Ir$_4$La$_2$NiSn$_3$ in No. 115 | r2SCAN meta-GGA | resistivity × MFP, worst axis: 124 ×10⁻¹⁶ Ω m²
Ca2PdAuN in P4/mmm | r2SCAN meta-GGA | resistivity × MFP, worst axis: 48.9 ×10⁻¹⁶ Ω m²
Cu$_2$MgS$_4$Sb in No. 121 | r2SCAN meta-GGA | resistivity × MFP, worst axis: 62.9 ×10⁻¹⁶ Ω m²
AgBaSi$_2$ in No. 63 | r2SCAN meta-GGA | resistivity × MFP, worst axis: 39.4 ×10⁻¹⁶ Ω m²
GaIr$_4$La in No. 191 | r2SCAN meta-GGA | resistivity × MFP, worst axis: 19.1 ×10⁻¹⁶ Ω m²
Ca2LaScSe4 in P2/m | r2SCAN+rVV10 | resistivity × MFP, worst axis: 28.0 ×10⁻¹⁶ Ω m²
Sb$_2$Ti$_3$V$_3$ in No. 155 | r2SCAN meta-GGA | resistivity × MFP, worst axis: 25.4 ×10⁻¹⁶ Ω m²
Ca2Pt3AgSn4 in P-4m2 | r2SCAN meta-GGA | resistivity × MFP, worst axis: 39.6 ×10⁻¹⁶ Ω m²
Al$_4$Cu$_7$Mn in No. 2 | r2SCAN meta-GGA | resistivity × MFP, worst axis: 20.5 ×10⁻¹⁶ Ω m²
Al$_2$Ga$_4$Sn in No. 2 | r2SCAN meta-GGA | resistivity × MFP, worst axis: 9.35 ×10⁻¹⁶ Ω m²
AuBiSb2 in C2/m | r2SCAN+rVV10 | resistivity × MFP, worst axis: 15.1 ×10⁻¹⁶ Ω m²
Hf$_2$IrRh in No. 63 | r2SCAN meta-GGA | resistivity × MFP, worst axis: 68.5 ×10⁻¹⁶ Ω m²
LaMg5Sn2 in Immm | r2SCAN meta-GGA | resistivity × MFP, worst axis: 54.0 ×10⁻¹⁶ Ω m²
Am$_2$F$_8$Fr in No. 12 | r2SCAN meta-GGA | resistivity × MFP, worst axis: 175 ×10⁻¹⁶ Ω m² | current spin polarization: 100 %
Hf6BAs2 in P-62m | r2SCAN meta-GGA | resistivity × MFP, worst axis: 109 ×10⁻¹⁶ Ω m²
Ga$_{10}$La$_3$Pt in No. 47 | r2SCAN meta-GGA | resistivity × MFP, worst axis: 72.2 ×10⁻¹⁶ Ω m²